Calculated properties

Calculations on rock-salt PbSe (Fm3̄m) (+1.2% biaxial strain in the (110) plane) with LDA yield a min. optical phonon freq. at Γ (imag. as negative) of 36.37 cm^-1.
With PET-OMat-S (machine-learned potential), we obtain for CaPdGa2Sn (I4mm) (on the lattice of CaPdGa2Ge) a min. optical phonon freq. at Γ (imag. as negative) of 57.45 cm^-1.
With PET-OMAD-S (machine-learned potential), we obtain for monoclinic Sn₄S₂SeTe (Cm) a min. optical phonon freq. at Γ (imag. as negative) of 14.24 cm^-1.
With PET-OMat-S (machine-learned potential), we obtain for hexagonal VNi₅ (P6̄2m) a min. optical phonon freq. at Γ (imag. as negative) of 151.9 cm^-1.